First-principles data

Q: What does r2SCAN, with a whole hole give for Fe2GeO4 in No. 227?
A: The O K-edge XANES first-peak cross section (full core hole) is 0.745 Mb, the position of the lowest-energy peak in the oxygen K-edge X-ray absorption spectrum calculated with a full 1s core hole is 532.5 eV, the first inflection point of the O K-edge with a full core hole is 531.7 eV and the energy of the strongest O K-edge peak (full core hole) is 535.9 eV.